Calculated properties

PET-OMat-S (machine-learned potential) run on Pb2NiF6 [P-3m1] finished: cell volume V (Z = 1) = 122.9 Å³